Computed values

1. trigonal ordered GaSb₀.₅As₀.₅ in #156: GGA-PBE cell volume 322.6 Å³, number of atoms in the cell 12
2. tetragonal CuNi₃Co₂ in #123: EAM (force field) unit-cell volume 66.81 Å³, number of formula units Z 1, volume per atom 11.13 Å³
3. L12 TiPd3 in Pm-3m: EAM (force field) unit cell volume 62.91 Å³, number of atoms in the cell 4, volume per atom 15.73 Å³
4. Sm2Mo2C3 in C2/m: r²SCAN unit cell volume (Z = 2) 217.0 Å³
5. tetragonal ZnCo₂Y₅ in #140: r²SCAN conventional cell volume (32 atoms) 769.3 Å³
6. Co2RhNi3Mg6 in Immm: PET-MAD-S 1.6 (machine-learned potential) conventional cell volume (24 atoms) 327.5 Å³
7. monoclinic ordered W₀.₅Mo₀.₅Te₀.₅Se₁.₅ in #6: rev-vdW-DF2 unit cell volume 269.1 Å³, number of atoms in the cell 12
8. Ga4Se3S in P63mc: HSE06+D3 volume of the conventional unit cell 367.0 Å³, number of atoms in the cell 16, volume per atom 22.94 Å³
9. orthorhombic NiHf₃P₂ in #62: r²SCAN unit cell volume 387.8 Å³, number of atoms in the cell 24
10. tetragonal Li₂Sr₂STeF₂ in #99: r2SCAN+rVV10 unit cell volume 156.3 Å³, number of atoms in the cell 8
11. tetragonal MoCu₂O₄ in #125: r²SCAN unit cell volume (14 atoms) 187.7 Å³
12. tetragonal In₂BAlN₄ in #82: PBE+D4 conventional cell volume 179.0 Å³, number of formula units Z 2, volume per atom 11.19 Å³
13. defect chalcopyrite CdIn2Te4 in I-4: GGA-PBE conventional cell volume 525.6 Å³, number of formula units Z 2
14. argutite (GeO₂): PBEsol+U cell volume (Z = 2) 56.55 Å³, volume per atom 9.425 Å³
15. monoclinic Cd₃Cu₂Y₄ in #10: r²SCAN cell volume (9 atoms) 210.1 Å³
16. cubic SrTe₂ in #205: PET-OMat-S+D3(BJ) (machine-learned potential) volume of the conventional unit cell 477.2 Å³, number of formula units Z 4